According to r²SCAN+U, CuMgAuO4 in Imma, #74 has an electric field gradient (EFG) Vzz at copper nuclei of -15.3 ×10²¹ V/m², an EFG asymmetry parameter η at the Cu site of 0.19, a magnitude of CQ(Cu) of 81.2 MHz, a highest Cu NQR frequency of 40.8 MHz, an electric field gradient (EFG) Vzz at magnesium nuclei of -0.36 ×10²¹ V/m² and an EFG asymmetry parameter η at the Mg site of 0.70.
According to r2SCAN meta-GGA, HfPd2Zn in Fm-3m, #225 has an average atomic basin volume of hafnium from Bader analysis of 12.8 Å³, an average atomic basin volume of palladium from Bader analysis of 19.1 Å³ and an average atomic basin volume of zinc from Bader analysis of 13.0 Å³.